Calculated properties

At the the RPA on a second structure type (on r2SCAN's orbitals) level, half-Heusler NiScSb shows a RPA total energy of the ZrBeSi-type polymorph relative to this structure of 252 meV/atom.